First-principles data

| compound | space group | system | method | result |
|---|---|---|---|---|
| CuAuPt4Co2 | P4mm | -3% biaxial strain in the (110) plane | PBEsol+DMFT | electronic heat capacity coefficient γ 102.00 mJ/(mol K²) |
| Cu2TaMg | Fm-3m | - | r²SCAN | lowest optical phonon at the zone centre (negative if imaginary) 138.6 cm⁻¹; mean linear thermal expansion coefficient at 300 K 10.52 10⁻⁶/K; mean Grüneisen parameter at 300 K 1.678; heat capacity at constant pressure at 300 K 96.08 J/(mol K); entropy at 298.15 K 136.08 J/(mol K) |
| Ca2NiB10 | Pbam | - | r²SCAN | energy above hull 7 meV/atom; cohesive energy 5.90 eV/atom; states at Fermi level 0.06 per eV per atom; unenhanced Sommerfeld coefficient 1.9 mJ/(mol K²); density 3.17 g/cm³ |
| YGe3N5 | P21/c | - | PET-MAD, harmonic, on a structure that the potential relaxed and DFT didn't | ratio of the lowest phonon gap's upper edge to its lower (1 if there is no gap) by a learned potential 1.03; zero-point energy by a learned potential 80.0 meV per atom; vibrational entropy at 298 K by a learned potential 153.0 J/(mol K) |
| Sr2Ge3O8 | C2/m | - | r²SCAN | isochoric heat capacity (50 K) 35 J/(mol K); isochoric heat capacity (100 K) 95 J/(mol K); isochoric heat capacity (200 K) 188 J/(mol K); isochoric heat capacity (298 K) 242 J/(mol K); isochoric heat capacity (600 K) 299 J/(mol K); isochoric heat capacity (1000 K) 315 J/(mol K) |
| Co4GeAs3 | Pm | - | r²SCAN | energy above hull 3 meV/atom; cohesive energy 4.11 eV/atom; states at Fermi level 0.36 per eV per atom; unenhanced Sommerfeld coefficient 6.72 mJ/(mol K²); density 8.51 g/cm³ |
| Pd9NiAg2 | P4/mmm | -3% biaxial strain in the (001) plane | PBEsol+DMFT | electronic heat capacity coefficient γ 36.86 mJ/(mol K²) |
| MgIn4 | I4/m | - | r²SCAN | cohesive energy 2.31 eV/atom; states at Fermi level 0.41 per eV per atom; unenhanced Sommerfeld coefficient 4.90 mJ/(mol K²); density 6.48 g/cm³ |